## monolayer GaTe/Ti (11-20) interface
r2SCAN+rVV10 results
remark: the sheet didn't stay whole
unrelaxed work of separation: 3.94 J/m²
spacing: 1.52 Å
work function of the contact: 3.34 eV
change of vacuum level on adding the sheet: 1.40 eV

## silver gold fluoride AgAuF4 (I4/mcm), positive charge carriers (holes)
r2SCAN + SOC results
remark: The undoped crystal's own electrons and holes change the coefficient by 10 μV/K or more up to 10¹⁹ per cm³ at 900 K, and the second set's often at heavier doping and lower temperature too. Those values hang on the gap, and on giving electrons and holes the same relaxation time. r2SCAN usually makes a gap too narrow. HSE06 gives these bands a gap of 2.66 eV; The holes are so heavy that they may hop rather than move in bands, which the calculation assumes
Seebeck coefficient at 900 K (doping 1e+18 per cm³): 33 μV/K
Seebeck coefficient at 900 K (doping 1e+19 per cm³): 635 μV/K
Seebeck coefficient at 900 K (doping 1e+20 per cm³): 463 μV/K
Seebeck coefficient at 900 K (doping 1e+21 per cm³): 265 μV/K